When a (001)-oriented surface of Al2 Au1 Mg8 in Immm, no. 71 (14.3 Å film) is calculated with DFT-PBEsol, the calculated energy band gap is 0.0 eV.
We ran DFT-HSE06 on RhPt2Au in P4mm and found that its calculated energy band gap is 0.0 eV.